First-principles data

HgK2Br4 (Pbam) / r²SCAN+rVV10 / conventional cell volume (Z = 2) 457.8 Å³
Ga3Co (P4_2/mnm) / DFT (PBE) / conventional cell volume 254.3 Å³ / number of atoms in the cell 16
LuO (P6_3/mmc) / MS-B86bl / conventional cell volume 53.09 Å³ / number of formula units Z 2
Ca3SrS4 (P4/mmm) / PET-OMat-S (machine-learned potential) / conventional cell volume 196.6 Å³ / number of formula units Z 1
Ta5Rh (Cmmm) / BEEF-vdW / conventional cell volume 210.5 Å³ / number of atoms in the cell 12
Zn2MoTi2Zr (Cmmm) / DFT (PBEsol) / conventional cell volume (12 atoms) 193.6 Å³
D022 TaAl3 (I4/mmm) / OFR2 / conventional cell volume 124.1 Å³ / number of formula units Z 2 / volume per atom 15.51 Å³
ZrHf5Si3 (Amm2) / DFT (PBEsol) / conventional cell volume (18 atoms) 335.0 Å³
Ge3ZrO8 (I-42m) / MACE-MPA-0 (machine-learned potential) / conventional cell volume (24 atoms) 252.3 Å³ / volume per atom 10.51 Å³
wurtzite AlSb / RPBE+D3 / conventional cell volume (4 atoms) 119.2 Å³
Ba4Cd4SiGe3 (I4mm) / r2SCAN meta-GGA / conventional cell volume 695.3 Å³ / number of formula units Z 2 / volume per atom 28.97 Å³
ZrCd7Sb16 (C2) / r²SCANh / conventional cell volume (Z = 2) 1514 Å³
C4H14MgN2O10P2 (P2_1) / r²SCAN+rVV10 / conventional cell volume (Z = 2) 562.3 Å³
N2O2CoF4 (Cm) / r²SCAN+U+rVV10 / conventional cell volume 460.4 Å³ / number of formula units Z 4
RbF2 (I4/mmm) / PBE0 / conventional cell volume 269.4 Å³ / number of formula units Z 4
Al2Y (Fd-3m) / r2SCAN meta-GGA / conventional cell volume (24 atoms) 484.6 Å³
SnRhSc (P-62m) / r2SCAN meta-GGA / conventional cell volume 167.8 Å³ / number of atoms in the cell 9
AuGdS2 (R-3m) / r²SCAN+rVV10 / conventional cell volume (hexagonal axes, Z = 3) 324.6 Å³
Be2STe (Pmc2_1) / r²SCAN50 / conventional cell volume 143.1 Å³ / number of formula units Z 2 / volume per atom 17.89 Å³
Ba2LaTaO6 (R-3) / MACE-MPA-0+D3(BJ) (machine-learned potential) / conventional cell volume (hexagonal axes) 489.6 Å³ / number of formula units Z 3
Ga2In4P3Sb3 (Cm) / DFT (PBEsol) / conventional cell volume (Z = 2) 664.8 Å³
LuSbS4 (C2/c) / DFT (PBEsol) (remark: doubtful: it relaxed to a cell whose proportions differ from the given one's by over 8%) / conventional cell volume (24 atoms) 519.5 Å³
VCs2F4 (I4/mmm) / PET-OMat-S (machine-learned potential) (remark: not the ground state) / conventional cell volume (Z = 2) 283.3 Å³
Pb2RbCl5 (P2_1/c) / revPBE / conventional cell volume 1233 Å³ / number of formula units Z 4
CuCsCl2 (Cmcm) / PET-OMat-S (machine-learned potential) / conventional cell volume 449.1 Å³ / number of atoms in the cell 16
MgCdZn4Se2Te4 (C222) / r2SCAN meta-GGA / conventional cell volume (24 atoms) 679.9 Å³
SnZn2TeSe3 (Cm) / DFT (PBEsol) / conventional cell volume 369.3 Å³ / number of atoms in the cell 14
Cs2Na2HgAs2 (R-3m) / r2SCAN meta-GGA / conventional cell volume (hexagonal axes, 21 atoms) 805.5 Å³
InTiBr6 (R-3) / SevenNet-l3i5 (machine-learned potential) / conventional cell volume (hexagonal axes) 722.1 Å³ / number of atoms in the cell 24
Al2Rh2Ir2CdMg (P-4m2) / PET-OMat-S (machine-learned potential) / conventional cell volume 118.3 Å³ / number of formula units Z 1 / volume per atom 14.79 Å³
Tl2O3 (Ia-3) / HSE06 hybrid DFT / conventional cell volume 1172 Å³ / number of atoms in the cell 80
ReO3-type ScF3 / HSE06+D3 / conventional cell volume 64.84 Å³ / number of formula units Z 1